Calculated properties

Ba<sub>2</sub>V<sub>3</sub>O<sub>9</sub> in P2<sub>1</sub> by r²SCAN+U => volume of the unit cell (28 atoms) 418.3 Å³